* GdHf16(PN4)(CN2)9N14 [P3]: DFT-r2SCAN (remark: the magnetic order is undecided) net moment per formula unit 7.00 μB
* strontium yttrium chromium oxide SrYCr2O8 [F222]: r2SCAN+U net magnetic moment 1.00 μB/formula unit